DFT results

DFT-PBEsol predicts that orthorhombic Al2Ga2N3As (space group Cmm2, #35) has a volume of the conventional unit cell of 214.2 Å³ and a number of atoms in the cell of 16.